Simulation summary

crystal; space group; case; theory; result
A15 SnTa3; -; -; r2SCAN; "ρ 14.82 g/cm^3; formation energy with respect to competing phases -16 meV per atom; E_coh 6.87 eV atom⁻¹; total DOS at the Fermi energy 1.21 per eV per atom"
Cu2Mg2Se3; R-3m; temperature: 300, bands: hse06, carriers: holes, doping: 19; derived from HSE06+D3 and from r2SCAN's bands fitted to HSE06's (with spin-orbit coupling); calculated band gap in the presence of spin-orbit coupling 2.03 eV